DFT results

DFT-LDA run on SnGe8Pb3 (Pmm2), at 0.5 GPa finished: mean atomic volume = 27 Å^3/atom
HSE06+BSE run on anatase-type zirconium oxide, (110) in-plane biaxial strain of +2.4%, no out-of-plane cell relaxation finished: binding energy of the lowest zero-momentum exciton = 0.549 eV, spectral position of the lowest-energy bright exciton = 5.041 eV, refractive index at 589 nm including excitonic effects = 2.159 [measured: unstrained ZrO2 (phase not stated): refractive index 2.05 (at 525 nm, approximate, for 500-550 nm)]
r2SCAN meta-GGA run on RhPS (Pca2₁) finished: powder d_eff = 16.0 pm/V, max. d_SHG (all polarizations parallel) = 26.4 pm/V, Miller's delta = 0.006 pm/V
r2SCAN meta-GGA run on MnPdGe (P6̄2m), point defect V_Ge⁰, lattice site 1a (0 0 0), μ_Ge at the Ge-rich limit finished: formation enthalpy = 0.7 eV
r2SCAN meta-GGA run on BiMgO₃ (R3) (remark: signs depend on the cell's orientation) finished: second harmonic generation (SHG) coefficient d11 = 10.3 pm/V, second harmonic generation (SHG) coefficient d33 = 10.2 pm/V, second harmonic generation (SHG) coefficient d31 = -7.03 pm/V, second harmonic generation (SHG) coefficient d22 = 1.23 pm/V
r2SCAN+rVV10 run on C₈H₄CuN₄NiS₄ (P4₂/mmc) finished: electron occupation of the 2p subshell per nitrogen atom = 3.2, DOS-weighted average of E − E_F over occupied N 2p states = -6.12 eV, electron occupation of the 1s subshell per hydrogen atom = 0.6, DOS-weighted average of E − E_F over occupied H 1s states = -7.36 eV, electron occupation of the 3p subshell per sulfur atom = 4.3, DOS-weighted average of E − E_F over occupied S 3p states = -3.58 eV
r2SCAN meta-GGA run on BaVC (P2/c) (remark: the magnetic order is undecided) finished: largest local moment = 0.06 μ_B, spontaneous magnetization = 0.00 T, abs((N_↑ − N_↓)/(N_↑ + N_↓)) at E_F = 1 %
r2SCAN+U run on MnPtO₄ (P2₁/c) finished: C46 = -43.6 GPa
r2SCAN meta-GGA run on Mg8In3Sn2 (Cmmm) finished: resistivity–mean free path product along the worst axis = 77.7 ×10⁻¹⁶ Ω m²
r2SCAN meta-GGA run on BaRh₆SiSb₃ (P6̄m2) finished: electron occupation of the 5s subshell per antimony atom = 1.6, DOS-weighted average of E − E_F over occupied Sb 5s states = -10.32 eV, electron occupation of the 5p subshell per antimony atom = 3.4, DOS-weighted average of E − E_F over occupied Sb 5p states = -4.25 eV
r2SCAN meta-GGA run on antiperovskite MgCo3C (Pm-3m), (111) surface finished: surface energy per unit area = 2.2 J/m2
r2SCAN meta-GGA run on Mg₄Sb₂N (I4/mmm) finished: E_form = -0.6 eV atom⁻¹
GGA-PBEsol run on RhAsTe, (001) film, about 12 Å thick finished: ionization potential = 4.8 eV
r2SCAN+rVV10 run on non-crystalline B₀.₃₇Si₀.₃₂Y₀.₃₁O₁.₆₆ (remark: a learned potential made the glass) finished: average Born effective charge of B = 2.25 e, average Born effective charge of O = -1.81 e, average Born effective charge of Si = 3.27 e, average Born effective charge of Y = 3.62 e
HSE06 hybrid DFT run on ordered In₀.₅Al₀.₅As (R3m), point defect Sn_In finished: ε(+/0) − E_v = 1.38 eV, E_c − ε(+/0) = 0.00 eV
SCAN run on Sr₂RuNbO₆ (Fm3̄m) finished: density of states within about 0.4 eV of the Fermi energy = 0.410 states/eV per atom, maximum local spin moment = 0.000 μ_B